DFT results

Bi2 Pd1 Y6 [P-62m] by r2SCAN+rVV10 -> C11 109 GPa, C12 41.1 GPa, C13 43.5 GPa, C33 94.8 GPa, C44 44.0 GPa
LaAu4Ga [Cmcm] by r2SCAN -> absolute value of the nuclear quadrupole coupling constant of gallium 14.5 MHz, max. NQR freq. (Ga) 7.50 MHz
Li2InGaSe4 [I-42m] by PBEsol -> single-crystal elastic constant C33 47.06 GPa, single-crystal elastic constant C44 16.46 GPa, Voigt-Reuss-Hill Poisson ratio ν<sub>VRH</sub> 0.322, polycrystalline longitudinal sound velocity 3.645 km/s, polycrystalline transverse sound velocity 1.866 km/s, Θ<sub>D</sub> (elastic) 215.4 K
Ir2 Nb1 Ni4 Ta5 [I4/mmm] by r2SCAN -> density 15.21 g cm⁻³, average nearest-neighbor distance 2.709 Å, unit cell dimension a 3.972 Å, unit-cell parameter c 22.38 Å, mean nearest-neighbour (NN) distance of niobium for a coordination number of 12 2.733 Å, mean nearest-neighbour (NN) distance of tantalum for a coordination number of 12 2.756 Å
4Hb-tantalum(IV) sulfide, -1% (0001) biaxial strain by HSE06+D3(BJ) -> near-Fermi-level density of states (DOS, window half-width ≈ 0.4 eV) 0.396 states/eV per atom, energy relative to the unstrained structure 3.237 meV atom⁻¹, mean biaxial stress (tension positive) -2.910 GPa
Cu5Ge [R32] by r2SCAN-L -> near-Fermi-level density of states (DOS, window half-width ≈ 0.2 eV) 0.281 states/eV per atom
V4Ga3Al2 [C2/m] by r2SCAN -> B<sub>0</sub> 113 GPa
As1 Ba1 Cd1 F1 [P4/nmm] by PBEsol+D3(BJ) -> electron effective mass 0.24 m_0
calcia [P6<sub>3</sub>/mmc] by r2SCAN -> magnetic moment per atom 0.00 μB/atom
SmScP2 [R-3m] by PBEsol+SOC -> magnetic moment per atom 1.28 μB/atom
Ag3 F12 K4 Rb1 [Im-3] by r2SCAN -> net magnetization 0.062 T, spin polarisation at the Fermi level 100 %
CALYO [I4mm] by HSE06 -> theoretical minimum direct band gap 5.75 eV
Au1 Si2 Ti2 [P4/mbm] by r2SCAN -> density of states at the Fermi level with spin-orbit coupling 0.51 per eV per atom
Cd1 Cu4 S4 Se4 Si2 Zn1 [P1], uniaxial [010] strain of -0.5% by PBEsol -> V/N 19.7 Å³/atom
Lu1 Ni1 Sn4 [Cmmm] by r2SCAN -> V/N 22.6 Å³/atom
Ru4Ni3 [C2/m] by MACE-MPA-0 (machine-learned potential) -> formation enthalpy 0.10 eV per atom
ScMoV4 [F-43m] by r2SCAN -> lowest q = 0 optical phonon frequency ν<sub>opt</sub> (minus sign if imaginary) 85.54 cm^-1
Ga3 Pd2 Rh1 [P4/mmm] by r2SCAN -> mean net atomic charge of Rh from Bader analysis -0.66 e, mean net atomic charge of Pd from Bader analysis -0.54 e, mean net atomic charge of Ga from Bader analysis 0.58 e
As1 Mg2 Rb2 Sb1 [P4mm] by DD-r2SCANH -> theoretical E<sub>g</sub>^dir 2.164 eV
amorphous Nb53La47 oxide by r2SCAN+rVV10 (remark: a learned potential made the glass; this method failed its lab check; its conductivities tend to be low) -> thermal conductivity at 600 K from Allen-Feldman theory 0.797 W m⁻¹ K⁻¹
Ba2 Cu5 Si4 [C2/m] by r2SCAN -> Ba 5p orbital occupancy per atom 6.0, centre of gravity of the occupied Ba 5p states with respect to the Fermi energy -13.84 eV, Cu 3d orbital occupancy per atom 9.7, centre of gravity of the occupied Cu 3d states with respect to the Fermi energy -3.57 eV, Si 3p orbital occupancy per atom 3.5, centre of gravity of the occupied Si 3p states with respect to the Fermi energy -3.26 eV
Br2 Cr1 O2 V1 [Pmm2] by r2SCAN + spin-orbit coupling -> spin contribution to the magnetization 0.55 T
AgCu2AsS4 [I-42m], (001) surface, ending in half a plane of Cu over 2 S, from the bulk band edges by r2SCAN -> VBM depth below vacuum 4.99 eV
Ba2 Bi1 Cu4 O8 [Cmmm] by r2SCAN+U -> distance between the nearest copper and oxygen atoms 1.82 Å, distance between the nearest bismuth and oxygen atoms 2.48 Å, distance between the nearest barium and oxygen atoms 2.77 Å
Ag1 F6 Y1 Zn1 [P-31c] by r2SCAN -> average Bader volume of Ag 20.7 Å³, average Bader volume of Y 12.8 Å³, average Bader volume of Zn 8.7 Å³, average Bader volume of F 15.5 Å³
TlSr2LaHf2Zr2O12 [P1] by r2SCAN -> formation enthalpy -3.45 eV per atom
NiPt6Al [Fmmm] by r2SCAN -> principal component of the electric field gradient at the nickel site 1.49 ×10²¹ V/m², absolute value of the nuclear quadrupole coupling constant of nickel 5.82 MHz, max. NQR freq. (Ni) 3.06 MHz, principal component of the electric field gradient at the aluminum site -1.13 ×10²¹ V/m², η<sub>Q</sub>(Al) 0.38
Pm-3m LuMg(100) on Pnma LaBO3(101) by r2SCAN+rVV10 (remark: this method failed a lab check: work of separation) -> work of interfacial separation 1.32 J m-2
Li1 Rb1 S3 Ti1 [C2/c] by r2SCAN -> absolute value of the nuclear quadrupole coupling constant of lithium 0.048 MHz, max. NQR freq. (Li) 0.024 MHz, principal component of the electric field gradient at the titanium site 0.62 ×10²¹ V/m², η<sub>Q</sub>(Ti) 0.69, absolute value of the nuclear quadrupole coupling constant of titanium 3.69 MHz, max. NQR freq. (Ti) 0.750 MHz
Al2 Ni1 Ti1 [P3m1] by PBEsol+U -> near-Fermi-level density of states (DOS, window half-width ≈ 0.4 eV) 0.626 states/eV per atom
Hg1 Rb1 Te3 Tm1 [Cmcm] by r2SCAN+rVV10 shifted to the HSE06 gap -> index of refraction for a-polarized light (589 nm) 3.05, index of refraction for b-polarized light (589 nm) 2.89, refractive index n<sub>c</sub> at 589 nm 3.22
2H-MoSe2 [P63/mmc], Se on Mo's site, in the growth that favours it most by r2SCAN+rVV10 with HSE06 band edges (remark: further charges may be stable; The perfect crystal gains by a distortion that a defect or a carrier set off in another calculation, so it is probably unstable at 0 K, and these numbers are for the undistorted form) -> ΔE<sub>f</sub>(q = +2) with the Fermi energy at the VBM 3.31 eV, ΔE<sub>f</sub>(q = +1) with the Fermi energy at the VBM 3.09 eV, ΔE<sub>f</sub>(q = 0) with the Fermi energy at the VBM 2.99 eV, ΔE<sub>f</sub>(q = -1) with the Fermi energy at the VBM 3.73 eV, ΔE<sub>f</sub>(q = -2) with the Fermi energy at the VBM 5.09 eV